First-principles data

CeIr3 in R-3m
functional: r2SCAN
interband ε2 (3 eV): 21
interband ε2 (5 eV): 9.4